Simulation summary

Ti2GeSi3 (Pmmn), neutral Ti vacancy, site 2a at 0.25 0.25 0.14, Ti-rich by DFT-r2SCAN -> formation energy 2.7 eV